When Sr2PtAg in R3m, No. 160 is calculated with PBEsol, the cell volume V (hexagonal axes) is 404.7 Å³, the number of formula units Z is 3 and the volume per atom is 33.72 Å³.
We ran PET-MAD-S 1.6 (machine-learned potential) on Zr2WGe2 in P4/mbm, No. 127 and found that its cell volume V is 177.2 Å³ and its number of formula units Z is 2.
We ran Stillinger-Weber (force field) on Cd2HgZnTe2SeS in Pmm2, No. 25 and found that its cell volume V (8 atoms) is 228.0 Å³.
We ran r²SCAN+U on Mn5(SO4)(OH)8 in P-1, No. 2 and found that its cell volume V (52 atoms) is 519.5 Å³ and its volume per atom is 9.990 Å³.
We ran MACE-MPA-0 (machine-learned potential) on Al2ZnSnO6 in P-6m2 and found that its cell volume V is 116.5 Å³ and its number of formula units Z is 1.
We ran r²SCAN+rVV10 on Be2TeSe in Pna21, No. 33 and found that its cell volume V is 314.1 Å³ and its number of formula units Z is 4.
We ran CHGNet 0.3.0 (machine-learned potential) on Hf2WVO8 in Cmmm and found that its cell volume V (24 atoms) is 292.2 Å³ and its volume per atom is 12.17 Å³.
We ran LDA on NaBeAs in P63/mmc and found that its cell volume V (Z = 2) is 106.7 Å³ and its volume per atom is 17.78 Å³.